Calculated properties

the study of adsorption in BEEF-vdW (on RPBE's structures) run on AgAuS (#91), (110) surface plane finished: BEEF-vdW ensemble standard deviation of the CO adsorption energy = 0.17 eV